Q: What does PBEsol+DMFT at 300 K with a fixed double counting give for ZrMnB$_{4}$ (space group Pbam) (double counting: fixed, bands: pbesol, kelvin: 300)?
A: The proportion of states on the magnetic ions at the poorer edge of the DMFT band gap, defined as 0 if the gap is absent or set by a broad band is 0.00 %.

Q: What does PBEsol+DMFT at 600 K with a fixed double counting give for NiPd$_{2}$CuAu$_{4}$ (space group P4/mmm) (double counting: fixed, bands: pbesol, kelvin: 600)?
A: The proportion of states on the magnetic ions at the poorer edge of the DMFT band gap, defined as 0 if the gap is absent or set by a broad band is 0.00 %.

Q: What does PBEsol+DMFT at 600 K give for Co2As2O5 (space group P-1)?
A: The proportion of states on the magnetic ions at the poorer edge of the DMFT band gap, defined as 0 if the gap is absent or set by a broad band is 8 %.

Q: What does PBEsol+DMFT at 600 K give for BaVO$_{3}$ (space group P6$_{3}$/mmc) (double counting: following, bands: pbesol, kelvin: 600)?
A: The proportion of states on the magnetic ions at the poorer edge of the DMFT band gap, defined as 0 if the gap is absent or set by a broad band is 0.00 %.

Task: estimate the PBEsol+DMFT at 600 K with a fixed double counting result for Ni$_{2}$Pd$_{3}$ (space group P4/nmm).
Answer: proportion of states on the magnetic ions at the poorer edge of the DMFT band gap, defined as 0 if the gap is absent or set by a broad band 0.00 %

Task: estimate the r2SCAN+DMFT at 1200 K result for Ge2V2O7 (space group C2/c) (double counting: following, bands: r2scan, kelvin: 1200).
Answer: proportion of states on the magnetic ions at the poorer edge of the DMFT band gap, defined as 0 if the gap is absent or set by a broad band 84 %

Task: estimate the PBEsol+DMFT at 600 K with a fixed double counting result for VCoPd (space group I4mm).
Answer: proportion of states on the magnetic ions at the poorer edge of the DMFT band gap, defined as 0 if the gap is absent or set by a broad band 0.00 %